r2SCAN run on Ti3Ag2Ge3 in No. 12 finished: net moment = 0.00 μB per formula unit
r2SCAN run on Fe8Rh3Al in No. 47 finished: total magnetic moment = 24.55 μB/formula unit
PBEsol run on Na3Fe3PtO8 in R-3m (remark: not the ground state; doubtful: the cells may be in different spin or electronic states, so their differences needn't come from the stated change) finished: total magnetic moment = 13.95 μB/formula unit
r2SCAN run on K3Ag2PbF9 in P-3m1 finished: total magnetic moment = 0.00 μB/formula unit